Au<sub>4</sub>GaSnSb<sub>2</sub> in #139, neutral Sb vacancy, 32-atom cell, from the pure elements
functional: r²SCAN
remark: doubtful
defect formation energy: 0.97 eV

V<sub>15</sub>W in #65, neutral vanadium vacancy (site 1 of 7), 32-atom cell, W-rich
functional: HSE06
remark: doubtful: it includes the strain energy of another functional's geometry
defect formation energy: 2.90 eV

HfNi<sub>4</sub>Au in #216, neutral Au antisite on the Ni site, 24-atom cell, from the pure elements
functional: LDA
remark: doubtful: it includes the strain energy of another functional's geometry
defect formation energy: 0.31 eV

Ba6PdN in C2/m, neutral H interstitial, 32-atom cell, from the pure elements
functional: HSE06
remark: doubtful: it includes the strain energy of another functional's geometry
defect formation energy: -0.76 eV

orthorhombic PdSn, neutral Sn vacancy, Sn-rich
functional: r²SCAN
defect formation energy: 1.91 eV

IrNiCu2Al4 in Cmm2, neutral Cu-on-Al antisite (site 2 of 3), 32-atom cell, from the pure elements
functional: GGA-PBEsol
defect formation energy: 0.31 eV

Na2ZnS2 in Ibam, neutral S vacancy, S-rich
functional: r²SCAN
defect formation energy: 3.42 eV

CaMnIn<sub>5</sub> in #123, neutral In vacancy (11-fold site), 28-atom cell, from the pure elements
functional: GGA-PBEsol
defect formation energy: 1.49 eV